{"formula": "Ba2InNbO6", "sg": "Fm-3m", "xc": "r²SCAN", "Nb–O nearest-neighbor distance [angstrom]": 1.99, "In–O nearest-neighbor distance [angstrom]": 2.16, "Ba–O nearest-neighbor distance [angstrom]": 2.94}
{"formula": "FeNb4S8", "sg": "C2/m", "xc": "r2SCAN+rVV10", "Fe–S nearest-neighbor distance [angstrom]": 2.40, "Nb–S nearest-neighbor distance [angstrom]": 2.44}
{"formula": "CoRhS4", "sg": "P21/c", "xc": "r²SCAN", "nearest-neighbour spacing d(S–S) [angstrom]": 2.10, "Co–S nearest-neighbor distance [angstrom]": 2.36, "Rh–S nearest-neighbor distance [angstrom]": 2.38}
{"formula": "YZnAl2", "sg": "Cmcm", "xc": "r²SCAN", "Zn–Al nearest-neighbor distance [angstrom]": 2.51, "Y–Zn nearest-neighbor distance [angstrom]": 3.04}
{"formula": "Ba6N3H2I", "sg": "P-3m1", "xc": "r2SCAN+rVV10", "Ba–N nearest-neighbor distance [angstrom]": 2.76, "Ba–H nearest-neighbor distance [angstrom]": 3.01, "Ba–I nearest-neighbor distance [angstrom]": 3.61}
{"formula": "HgZnSe2", "sg": "Pnma", "xc": "r2SCAN+rVV10", "Zn–Se nearest-neighbor distance [angstrom]": 2.37, "Hg–Se nearest-neighbor distance [angstrom]": 2.57}
{"formula": "Na2Ag3Cd", "sg": "R-3m", "xc": "r²SCAN", "Ag–Cd nearest-neighbor distance [angstrom]": 2.83, "Na–Ag nearest-neighbor distance [angstrom]": 3.31}
{"formula": "La2PdSn2", "sg": "C2/m", "xc": "r²SCAN", "Pd–Sn nearest-neighbor distance [angstrom]": 2.71, "La–Sn nearest-neighbor distance [angstrom]": 3.20, "La–Pd nearest-neighbor distance [angstrom]": 3.22}